First-principles data

MnP-type NiGe
functional: MACE-MPA-0 (machine-learned potential)
volume of the conventional unit cell (Z = 4): 109.7 Å³

In2CS [R-3m]
functional: PET-OMat-S (machine-learned potential)
unit cell volume (hexagonal axes): 207.8 Å³
number of atoms in the cell: 12